At the r2SCAN+rVV10 level, Ba4AsP in P4/mmm (remark: metallic, and in good metals electrons carry most of the heat) shows a charge-carrier thermal conductivity LσT at 300 K calculated with r²SCAN of 12 W/m-K, a B/G of 2.58, a compressional wave velocity of 3.13 km s⁻¹, a transverse speed of sound of 1.58 km s⁻¹, an average speed of sound of 1.77 km s⁻¹, a θD of 157 K and a glass limit of κ_lat of 0.31 W/m-K. At the r²SCAN level, ordered Hf0.25Ti0.75N in Cmmm (remark: metallic, and in good metals electrons carry most of the heat) shows a Wiedemann–Franz estimate of κe at T = 300 K of 33 W/m-K, a B/G of 1.51, a compressional wave velocity of 8.30 km s⁻¹, a transverse speed of sound of 4.92 km s⁻¹, an average speed of sound of 5.45 km s⁻¹, a θD of 752 K and a glass limit of κ_lat of 2.2 W/m-K. At the r²SCAN level, Y3Pd20P6 in Fm-3m (remark: metallic, and in good metals electrons carry most of the heat) shows a Wiedemann–Franz estimate of κe at T = 300 K of 11 W/m-K, a B/G of 4.27, a compressional wave velocity of 4.78 km s⁻¹, a transverse speed of sound of 2.02 km s⁻¹, an average speed of sound of 2.28 km s⁻¹, a θD of 272 K and a glass limit of κ_lat of 0.79 W/m-K. At the r²SCAN level, Hf3Rh2Ta in P4/mmm (remark: metallic, and in good metals electrons carry most of the heat) shows an electronic contribution to the thermal conductivity (WF law, PBEsol, 300 K) of 28 W/m-K, a B/G of 3.03, a compressional wave velocity of 4.23 km s⁻¹, a transverse speed of sound of 2.03 km s⁻¹, an average speed of sound of 2.28 km s⁻¹, a θD of 259 K and a glass limit of κ_lat of 0.67 W/m-K. At the r²SCAN level, Ru3W in I4/mmm (remark: metallic, and in good metals electrons carry most of the heat) shows a Wiedemann–Franz estimate of κe at T = 300 K of 51 W/m-K, a B/G of 1.82, a compressional wave velocity of 6.33 km s⁻¹, a transverse speed of sound of 3.56 km s⁻¹, an average speed of sound of 3.96 km s⁻¹, a θD of 488 K and a glass limit of κ_lat of 1.3 W/m-K. At the r²SCAN level, Al2BaGa2 in I4/mmm (remark: metallic, and in good metals electrons carry most of the heat) shows an electronic contribution to the thermal conductivity (WF law, PBEsol, 300 K) of 27 W/m-K, a B/G of 1.37, a compressional wave velocity of 4.79 km s⁻¹, a transverse speed of sound of 2.91 km s⁻¹, an average speed of sound of 3.22 km s⁻¹, a θD of 340 K and a glass limit of κ_lat of 0.74 W/m-K. According to r²SCAN, AgGa3Sc4 in P4/mmm (remark: metallic, and in good metals electrons carry most of the heat) has a Wiedemann–Franz estimate of κe at T = 300 K of 15 W/m-K, a B/G of 2.06, a compressional wave velocity of 5.13 km s⁻¹, a transverse speed of sound of 2.79 km s⁻¹, an average speed of sound of 3.11 km s⁻¹, a θD of 347 K and a glass limit of κ_lat of 0.84 W/m-K.